Calculated properties

V₂NiPt₆ (Fmmm)
functional: DFT (r2SCAN)
site moments (V): 1.13 μB
site moments (Ni): 0.39 μB

Sc2Ir5GaB2 (P4/mbm)
functional: DFT (r2SCAN)
states at the Fermi level: 0.11 per eV per atom

monoclinic hafnium oxide, Ba incorporated on the Hf sublattice complexed with In incorporated on the Hf sublattice
functional: hybrid DFT (HSE06)
remark: the host may rearrange around Ba_Hf–In_Hf(-1)
transition level above valence band (-1/-3): 2.08 eV
transition level below conduction band (-1/-3): 3.60 eV

MgZnMoO₄ (Imma)
functional: r²SCAN+U
field gradient Vzz (Mg): -0.42 ×10²¹ V/m²
field gradient's asymmetry (Mg): 0.53
quadrupole coupling size (Mg): 2.03 MHz
highest NQR line (Mg): 0.581 MHz
field gradient Vzz (Zn): 1.70 ×10²¹ V/m²
field gradient's asymmetry (Zn): 0.64